DFT results

crystal; symmetry; theory; remark; result
HfGe7O16; Fmmm; r²SCAN; -; "unit cell volume 933.1 Å³; number of formula units Z 4"
LuTeH; P-6m2, hexagonal; SevenNet-l3i5 (machine-learned potential); -; "unit cell volume 54.23 Å³; number of formula units Z 1; volume per atom 18.08 Å³"
SnHfO4; P-4m2, tetragonal; GGA-PBEsol; -; unit cell volume (Z = 1) 67.24 Å³
MnZrTe3; P21/m; r2SCAN+rVV10; -; "unit cell volume (10 atoms) 267.2 Å³; volume per atom 26.72 Å³"
HgPbSeTe; P3m1, trigonal; GGA-PBEsol; -; unit cell volume (12 atoms) 436.9 Å³
PtMn2SrTe6; P1, triclinic; r²SCAN; -; "unit cell volume (80 atoms) 2513 Å³; volume per atom 31.41 Å³"
La3V5SnO14; C2; PBE+U; -; "unit cell volume 650.0 Å³; number of atoms in the cell 46"
BaCu2Te2; I4/mmm; LDA; -; "unit cell volume 238.8 Å³; number of atoms in the cell 10"
CoFeCuGe2; Pmma, orthorhombic; PET-OMat-S (machine-learned potential); -; "unit cell volume 130.3 Å³; number of formula units Z 2"
magnesium dititanate (MgTi2O5); Cmcm, orthorhombic; r2SCAN+rVV10; -; "unit cell volume 415.0 Å³; number of atoms in the cell 32"
Pd3Ge; I4/mcm, tetragonal; HISS; -; "unit cell volume (16 atoms) 235.8 Å³; volume per atom 14.73 Å³"
Hg3Te2S; P-3m1, trigonal; SevenNet-l3i5 (machine-learned potential); -; "unit cell volume (Z = 1) 158.7 Å³; volume per atom 26.45 Å³"
BaAg2SnS2Te2; C2; PBEsol+D3; doubtful: it relaxed to a cell whose proportions differ from the given one's by over 8%; "unit cell volume 418.4 Å³; number of formula units Z 2; volume per atom 26.15 Å³"
HfAg2SiO5; P21/c, monoclinic; r²SCAN; -; "unit cell volume (Z = 4) 455.0 Å³; volume per atom 12.64 Å³"
La2BaS6; Pmn21, orthorhombic; r2SCAN+rVV10; -; "unit cell volume (Z = 2) 452.7 Å³; volume per atom 25.15 Å³"
Zn3CdS4; P-43m, cubic; HSE; -; "unit cell volume 170.1 Å³; number of formula units Z 1"
Al2PtRh; Fm-3m, cubic; rSCAN; -; "unit cell volume 220.7 Å³; number of atoms in the cell 16"
Al4CuPt; I422, tetragonal; SevenNet-0 (machine-learned potential); -; "unit cell volume 188.3 Å³; number of formula units Z 2; volume per atom 15.69 Å³"
Zn3Cd2Te2Se3; Cm, monoclinic; N12; -; "unit cell volume 542.2 Å³; number of formula units Z 2"
CoSeI; Pmmn, orthorhombic; r2SCAN+rVV10; -; "unit cell volume (Z = 2) 143.6 Å³; volume per atom 23.94 Å³"
tellurium dioxide (TeO2); Fdd2, orthorhombic; MACE-MPA-0 (machine-learned potential); doubtful: it relaxed to a cell whose proportions differ from the given one's by over 8%; "unit cell volume 393.3 Å³; number of atoms in the cell 24"
CsCl-type LaIn; Pm-3m; WC; -; "unit cell volume 59.08 Å³; number of formula units Z 1"
SnGe3Br8; P-6m2, hexagonal; rev-vdW-DF2; -; "unit cell volume 393.8 Å³; number of atoms in the cell 12"
germanium antimonide (GeSb); P4/mmm, tetragonal; LDA; -; "unit cell volume 48.05 Å³; number of atoms in the cell 2"